DFT results

Compound, Space group, Functional, Remark, Result, observed
1T-SSeSn, -, r2SCAN+rVV10, -, "a-axis lattice thermal conductivity at 300 K (r2SCAN, phonon BTE) 11.95 W/(m·K); b-axis lattice thermal conductivity at 300 K from the Boltzmann transport equation with r2SCAN 11.95 W/(m·K); κ_L along c at 300 K (r2SCAN-BTE) 1.87 W/(m·K); phonon MFP at 50% of cumulative κ_L at 300 K from the Boltzmann transport equation with r2SCAN 54.4 nm; r2SCAN-BTE orientationally averaged lattice thermal conductivity at 300 K in the isotopically pure limit 8.73 W/(m·K); four-phonon contribution to the total scattering rate of heat-carrying phonons at 300 K (BTE, r2SCAN) 5.0 %", -
Y4O4S3, Amm2, r2SCAN meta-GGA, -, "a-axis lattice thermal conductivity at 300 K (r2SCAN, phonon BTE) 7.58 W/(m·K); b-axis lattice thermal conductivity at 300 K from the Boltzmann transport equation with r2SCAN 9.61 W/(m·K); κ_L along c at 300 K (r2SCAN-BTE) 3.82 W/(m·K); phonon MFP at 50% of cumulative κ_L at 300 K from the Boltzmann transport equation with r2SCAN 22.0 nm; r2SCAN-BTE orientationally averaged lattice thermal conductivity at 300 K in the isotopically pure limit 7.03 W/(m·K); four-phonon contribution to the total scattering rate of heat-carrying phonons at 300 K (BTE, r2SCAN) 5.2 %", -
lithium vanadium sulfide LiVS2, "C2/m, No. 12", r2SCAN meta-GGA, without scattering by spins, "a-axis lattice thermal conductivity at 300 K (r2SCAN, phonon BTE) 2.52 W/(m·K); b-axis lattice thermal conductivity at 300 K from the Boltzmann transport equation with r2SCAN 7.65 W/(m·K); κ_L along c at 300 K (r2SCAN-BTE) 5.04 W/(m·K); r2SCAN-BTE orientationally averaged lattice thermal conductivity at 300 K in the isotopically pure limit 4.89 W/(m·K); largest eigenvalue of κ_lat (r2SCAN, phonon BTE, T = 300 K) 7.65 W/(m·K)", -
N2SZr2, "P6_3/mmc, No. 194", r2SCAN meta-GGA, -, "a-axis lattice thermal conductivity at 300 K (r2SCAN, phonon BTE) 22.34 W/(m·K); b-axis lattice thermal conductivity at 300 K from the Boltzmann transport equation with r2SCAN 22.34 W/(m·K); κ_L along c at 300 K (r2SCAN-BTE) 11.65 W/(m·K); phonon MFP at 50% of cumulative κ_L at 300 K from the Boltzmann transport equation with r2SCAN 36.8 nm; r2SCAN-BTE orientationally averaged lattice thermal conductivity at 300 K in the isotopically pure limit 19.65 W/(m·K); four-phonon contribution to the total scattering rate of heat-carrying phonons at 300 K (BTE, r2SCAN) 2.8 %", -
zinc gallium oxide ZnGa10O16, "R3m, No. 160", r2SCAN meta-GGA, -, "a-axis lattice thermal conductivity at 300 K (r2SCAN, phonon BTE) 13.26 W/(m·K); b-axis lattice thermal conductivity at 300 K from the Boltzmann transport equation with r2SCAN 13.26 W/(m·K); κ_L along c at 300 K (r2SCAN-BTE) 13.55 W/(m·K); phonon MFP at 50% of cumulative κ_L at 300 K from the Boltzmann transport equation with r2SCAN 104.3 nm; r2SCAN-BTE orientationally averaged lattice thermal conductivity at 300 K in the isotopically pure limit 13.49 W/(m·K); four-phonon contribution to the total scattering rate of heat-carrying phonons at 300 K (BTE, r2SCAN) 3.5 %", -
Th2N2S, P-3m1, r2SCAN+rVV10, -, "a-axis lattice thermal conductivity at 300 K (r2SCAN, phonon BTE) 23.32 W/(m·K); b-axis lattice thermal conductivity at 300 K from the Boltzmann transport equation with r2SCAN 23.32 W/(m·K); κ_L along c at 300 K (r2SCAN-BTE) 12.60 W/(m·K); phonon MFP at 50% of cumulative κ_L at 300 K from the Boltzmann transport equation with r2SCAN 84.0 nm; r2SCAN-BTE orientationally averaged lattice thermal conductivity at 300 K in the isotopically pure limit 19.78 W/(m·K); four-phonon contribution to the total scattering rate of heat-carrying phonons at 300 K (BTE, r2SCAN) 4.2 %", -
lutetium copper sulfide LuCuS2, "P3m1, No. 156", r2SCAN meta-GGA, -, "a-axis lattice thermal conductivity at 300 K (r2SCAN, phonon BTE) 5.99 W/(m·K); b-axis lattice thermal conductivity at 300 K from the Boltzmann transport equation with r2SCAN 5.99 W/(m·K); κ_L along c at 300 K (r2SCAN-BTE) 4.44 W/(m·K); phonon MFP at 50% of cumulative κ_L at 300 K from the Boltzmann transport equation with r2SCAN 74.0 nm; r2SCAN-BTE orientationally averaged lattice thermal conductivity at 300 K in the isotopically pure limit 5.49 W/(m·K); four-phonon contribution to the total scattering rate of heat-carrying phonons at 300 K (BTE, r2SCAN) 16.0 %", -
In6WO12, R-3, r2SCAN meta-GGA, -, "a-axis lattice thermal conductivity at 300 K (r2SCAN, phonon BTE) 3.23 W/(m·K); b-axis lattice thermal conductivity at 300 K from the Boltzmann transport equation with r2SCAN 3.23 W/(m·K); κ_L along c at 300 K (r2SCAN-BTE) 4.06 W/(m·K); phonon MFP at 50% of cumulative κ_L at 300 K from the Boltzmann transport equation with r2SCAN 37.0 nm; r2SCAN-BTE orientationally averaged lattice thermal conductivity at 300 K in the isotopically pure limit 3.51 W/(m·K); four-phonon contribution to the total scattering rate of heat-carrying phonons at 300 K (BTE, r2SCAN) 7.1 %", -
dolomite (C2CaMgO6), -, r2SCAN meta-GGA, -, "a-axis lattice thermal conductivity at 300 K (r2SCAN, phonon BTE) 7.64 W/(m·K); b-axis lattice thermal conductivity at 300 K from the Boltzmann transport equation with r2SCAN 7.64 W/(m·K); κ_L along c at 300 K (r2SCAN-BTE) 6.27 W/(m·K); phonon MFP at 50% of cumulative κ_L at 300 K from the Boltzmann transport equation with r2SCAN 18.3 nm; r2SCAN-BTE orientationally averaged lattice thermal conductivity at 300 K in the isotopically pure limit 7.23 W/(m·K); four-phonon contribution to the total scattering rate of heat-carrying phonons at 300 K (BTE, r2SCAN) 14.0 %", "thermal conductivity = 4.7 W/(m K) (dolomite, single crystal, in the basal plane, 298 K), thermal conductivity = 4.3 W/(m K) (dolomite, single crystal, along c, 298 K)"
VS3, P21/m, r2SCAN+rVV10, without scattering by spins, "a-axis lattice thermal conductivity at 300 K (r2SCAN, phonon BTE) 9.37 W/(m·K); b-axis lattice thermal conductivity at 300 K from the Boltzmann transport equation with r2SCAN 13.49 W/(m·K); κ_L along c at 300 K (r2SCAN-BTE) 1.38 W/(m·K); r2SCAN-BTE orientationally averaged lattice thermal conductivity at 300 K in the isotopically pure limit 8.09 W/(m·K); largest eigenvalue of κ_lat (r2SCAN, phonon BTE, T = 300 K) 13.49 W/(m·K)", -
scandium tungsten oxide Sc2WO6, "P4_2/mnm, No. 136", r2SCAN meta-GGA, -, "a-axis lattice thermal conductivity at 300 K (r2SCAN, phonon BTE) 10.46 W/(m·K); b-axis lattice thermal conductivity at 300 K from the Boltzmann transport equation with r2SCAN 10.46 W/(m·K); κ_L along c at 300 K (r2SCAN-BTE) 9.48 W/(m·K); phonon MFP at 50% of cumulative κ_L at 300 K from the Boltzmann transport equation with r2SCAN 52.5 nm; r2SCAN-BTE orientationally averaged lattice thermal conductivity at 300 K in the isotopically pure limit 10.18 W/(m·K); four-phonon contribution to the total scattering rate of heat-carrying phonons at 300 K (BTE, r2SCAN) 7.3 %", -
AgGaGeS4, "P1, No. 1", r2SCAN meta-GGA, -, "a-axis lattice thermal conductivity at 300 K (r2SCAN, phonon BTE) 0.44 W/(m·K); b-axis lattice thermal conductivity at 300 K from the Boltzmann transport equation with r2SCAN 0.29 W/(m·K); κ_L along c at 300 K (r2SCAN-BTE) 0.39 W/(m·K); phonon MFP at 50% of cumulative κ_L at 300 K from the Boltzmann transport equation with r2SCAN 1.8 nm; r2SCAN-BTE orientationally averaged lattice thermal conductivity at 300 K in the isotopically pure limit 0.38 W/(m·K); four-phonon contribution to the total scattering rate of heat-carrying phonons at 300 K (BTE, r2SCAN) 21.0 %", "AgGaGeS4 (Fdd2): thermal conductivity = 0.399 W/(m K) (single crystal, 298 K)"
nickel hafnium chloride NiHfCl6, "P-31c, No. 163", r2SCAN+rVV10, without scattering by spins, "a-axis lattice thermal conductivity at 300 K (r2SCAN, phonon BTE) 3.02 W/(m·K); b-axis lattice thermal conductivity at 300 K from the Boltzmann transport equation with r2SCAN 3.02 W/(m·K); κ_L along c at 300 K (r2SCAN-BTE) 0.77 W/(m·K); r2SCAN-BTE orientationally averaged lattice thermal conductivity at 300 K in the isotopically pure limit 2.29 W/(m·K); vdW-corrected r2SCAN phonon thermal conductivity κ_ph in the direction of best heat conduction at 300 K 3.0 W/(m·K)", -
Li-La-Bi compound Li3LaBi2, "P-3m1, No. 164", r2SCAN+rVV10, -, "a-axis lattice thermal conductivity at 300 K (r2SCAN, phonon BTE) 4.61 W/(m·K); b-axis lattice thermal conductivity at 300 K from the Boltzmann transport equation with r2SCAN 4.61 W/(m·K); κ_L along c at 300 K (r2SCAN-BTE) 3.52 W/(m·K); phonon MFP at 50% of cumulative κ_L at 300 K from the Boltzmann transport equation with r2SCAN 45.7 nm; r2SCAN-BTE orientationally averaged lattice thermal conductivity at 300 K in the isotopically pure limit 4.27 W/(m·K); four-phonon contribution to the total scattering rate of heat-carrying phonons at 300 K (BTE, r2SCAN) 26.4 %", -